crystal & space group & theory & remark & result \\
\hline
hexagonal rubidium scandium oxide RbScO$_2$ & P6$_3$/mmc & r2SCAN meta-GGA & - & magnetic moment 0.00 μB/formula unit \\
trigonal tungsten vanadium tin selenide W$_2$VSnSe$_8$ & P3m1 & r²SCAN+rVV10 & another spin order may be lower & total spin moment 1.14 μB/formula unit \\
trigonal Mg$_2$HfIr$_2$Ag intermetallic & P$\bar{3}$m1 & r2SCAN meta-GGA & - & total magnetization 0.00 μB per formula unit \\
monoclinic vanadium iridium niobium oxide VIr$_2$NbO$_8$ & Pm & DFT (PBEsol) & another spin order may be lower & magnetic moment 1.17 μB per formula unit \\
trigonal AuBi$_2$ intermetallic & P$\bar{3}$m1 & r²SCAN+D4 & - & magnetic moment per formula unit 0.00 μB \\
monoclinic strontium tin iodide Sr$_3$SnI$_2$ & C2/m & r²SCAN+rVV10 & - & total magnetic moment per formula unit 0.00 Bohr magnetons \\
Zr6NiSb2 & P-62m & r2SCAN meta-GGA & - & total magnetic moment 0.00 μB per formula unit \\
tetragonal Ni$_4$ZrTi$_3$ intermetallic & I4/mmm & r2SCAN meta-GGA & another spin order may be lower & total magnetic moment per formula unit 1.08 Bohr magnetons \\